We ran r2SCAN on Co₂Mg (space group Fd3̄m, No. 227) and found that its cell volume V is 318.0 Å³ and its number of formula units Z is 8. When Sr₄NaSiS₄ (space group I4̄, No. 82) is calculated with r2SCAN, the cell volume (Z = 8) is 2173 Å³. We ran r2SCAN on AlCo₂Si (space group Fm3̄m, No. 225) and found that its unit cell volume (16 atoms) is 172.8 Å³. We ran r2SCAN on Rb₂HOBr (space group P2₁/m, No. 11) and found that its unit cell volume (Z = 2) is 264.0 Å³ and its volume per atom is 26.40 Å³. When Zn₃AgKS₄ (space group Cm, No. 8) is calculated with r2SCAN, the cell volume V is 388.1 Å³ and the number of atoms in the cell is 18. When Ag₂SiTeO₆ (space group R3, No. 146) is calculated with HSE06, the unit cell volume (hexagonal axes) is 371.4 Å³ and the number of formula units Z is 3. When ThS (space group Fm3̄m, No. 225) is calculated with r2SCAN, the cell volume is 187.4 Å³ and the number of formula units Z is 4. When V₂MnBaLi₂O₈ (space group P3̄, No. 147) is calculated with r²SCAN+U, the unit cell volume is 174.6 Å³, the number of formula units Z is 1 and the volume per atom is 12.47 Å³. When Zr₅Si₃N (space group P6₃/mcm, No. 193) is calculated with r2SCAN, the unit cell volume (18 atoms) is 304.9 Å³. We ran PBEsol on NaBiZr2O6 (space group C2/m) and found that its cell volume (Z = 2) is 330.0 Å³. We ran r2SCAN on In₂Al₂PBi₃ (space group R3m, No. 160) and found that its conventional cell volume (hexagonal axes, Z = 3) is 767.2 Å³ and its volume per atom is 31.97 Å³. We ran LDA on AlCdPdHf (space group F4̄3m, No. 216) and found that its cell volume V (Z = 4) is 270.2 Å³. We ran PBEsol on CaSrS₂O₈ (space group R3̄, No. 148) and found that its volume of the conventional unit cell (hexagonal axes, 36 atoms) is 459.5 Å³. When OsIr2B2 (space group I4/mmm) is calculated with LDA, the cell volume V (Z = 2) is 108.9 Å³. When CuInTe2 (space group I-42d) is calculated with PBE0, the cell volume (Z = 4) is 488.0 Å³. We ran r2SCAN on Ga₃Ni₄Hf (space group P4/mmm, No. 123) and found that its unit cell volume (8 atoms) is 103.0 Å³. When Al₆Cu₂AgPt (space group P3m1, No. 156) is calculated with PBEsol, the unit cell volume is 156.4 Å³ and the number of atoms in the cell is 10. When mawbyite (H₂PbFe₂As₂O₁₀) is calculated with PET-OMat-S (machine-learned potential), the unit-cell volume (34 atoms) is 410.6 Å³. When Cs3SrAg2(SCN)7 (space group I-42m) is calculated with r2SCAN, the volume of the conventional unit cell is 2490 Å³, the number of formula units Z is 4 and the volume per atom is 23.06 Å³. When Cu₄Ag₅ (space group P31m, No. 157) is calculated with r²SCAN+D3(BJ), the conventional cell volume is 130.5 Å³, the number of formula units Z is 1 and the volume per atom is 14.50 Å³. When SnAu₂Ni₂Ag (space group Imm2, No. 44) is calculated with WC, the cell volume V is 196.4 Å³ and the number of formula units Z is 2. When Hg4CoO5 (space group C2/m) is calculated with PBE+U, the cell volume is 315.2 Å³ and the number of atoms in the cell is 20. We ran LAK on ZrHfO₄ (space group P2₁/c, No. 14) and found that its unit cell volume (12 atoms) is 154.5 Å³. When Pd₃P₂S₈ (space group P3̄m1, No. 164) is calculated with r²SCAN+rVV10, the cell volume is 297.1 Å³ and the number of formula units Z is 1.